Calculated properties

When hexagonal CoFe (P6_3/mmc) is calculated with r²SCAN, the shear modulus is 50 GPa and the Young's modulus is 139 GPa.